Compound, Symmetry, Functional, Optical reflectivity R at 450 nm [%], Optical reflectivity R at 550 nm [%], Optical reflectivity R at 633 nm [%], Optical reflectivity R at 650 nm [%]
Ir5Sn6Bi, I4mm, r²SCAN, 49, 49, 51, 50
Hf5In2Al, "I4/mmm, tetragonal", r²SCAN, 50, 52, 54, 54
YSc4Ag5, "P4/mmm, tetragonal", r²SCAN, 37, 36, 45, 48
Sc2RuCu, Fm-3m, r²SCAN, 42, 47, 49, 50
ZrRuSb, F-43m, r²SCAN, 50, 36, 28, 31
Sc5Pt4Sn, "P4/mmm, tetragonal", r²SCAN, 36, 47, 59, 60
VIrSi, "P-6m2, hexagonal", r²SCAN, 55, 50, 52, 54
LaRu2SbN, "Cmcm, orthorhombic", r²SCAN, 48, 49, 51, 50
SrZn2Al3, "P6/mmm, hexagonal", r²SCAN, 70, 66, 67, 66
ZrNb2Sb, "Cmcm, orthorhombic", r²SCAN, 51, 50, 53, 54
La2Pt8Si, "Amm2, orthorhombic", r²SCAN, 54, 58, 62, 62
Ag3ZnGa3, P63/m, r²SCAN, 81, 81, 82, 82
Sc3PdAl12, "P4/mmm, tetragonal", r²SCAN, 61, 63, 64, 64
Co2Pd, "I4/mmm, tetragonal", r²SCAN, 63, 73, 75, 75
Y5Ge2Bi2, "Cmce, orthorhombic", r2SCAN+rVV10, 38, 43, 45, 45
Ru2GaP, "P4/mmm, tetragonal", r²SCAN, 57, 48, 43, 42
Zr4Ir, "I4/m, tetragonal", r²SCAN, 54, 58, 60, 61
Nb4NiC2, Cmcm, r²SCAN, 49, 51, 54, 54
Sc4Zn3Ge, "R-3m, rhombohedral", r²SCAN, 48, 50, 53, 54
Y2Nb2GeSi, "P4mm, tetragonal", r²SCAN, 55, 49, 48, 49
Y4CuS2, "Cmcm, orthorhombic", r²SCAN, 33, 37, 41, 43
CaRhIrP2, "C2/m, monoclinic", r²SCAN, 43, 40, 41, 41
Pd3PtSi4, Pm, r²SCAN, 49, 45, 45, 45
ScRuRhSb, "F-43m, cubic", r²SCAN, 46, 48, 49, 49